RbLiF$_{2}$ [C2/c]
functional: PET-OMat-S (machine-learned potential)
cell volume V: 527.6 Å³
number of formula units Z: 8

EuB4O7 [Pmn21]
functional: PBE+U
cell volume V: 208.1 Å³
number of atoms in the cell: 24

Rh$_{3}$Pb$_{3}$Sn$_{4}$ [Im-3m]
functional: DFT-r2SCAN
cell volume V (40 atoms): 884.4 Å³

Na$_{8}$Th$_{3}$ZrTe$_{12}$ [C2]
functional: DFT-r2SCAN
cell volume V (48 atoms): 1573 Å³

V7Mo2 [C2/m]
functional: DFT-PBEsol
cell volume V (Z = 2): 242.0 Å³

CaIn$_{2}$SiGe [C2/m]
functional: DFT-HSE06
cell volume V: 496.5 Å³
number of formula units Z: 4

CuZnAl$_{4}$ [I4$_{1}$/amd]
functional: DFT-PBEsol
cell volume V: 393.1 Å³
number of formula units Z: 4

SnSiC$_{2}$ [P6$_{3}$mc]
functional: PET-OMat-S+D3(BJ) (machine-learned potential)
cell volume V: 104.6 Å³
number of atoms in the cell: 8

Pd3NiSi3Ge [Pm]
functional: PET-OMat-S (machine-learned potential)
cell volume V (8 atoms): 117.9 Å³

Hf7W6O30 [P3]
functional: DFT-HSE06
cell volume V (43 atoms): 592.0 Å³
volume per atom: 13.77 Å³

Ge3C [Imm2]
functional: GFN1-xTB (tight binding)
cell volume V (16 atoms): 291.1 Å³

InAlB$_{2}$P$_{4}$ [P3m1]
functional: PET-MAD-S 1.6 (machine-learned potential)
cell volume V: 135.5 Å³
number of formula units Z: 1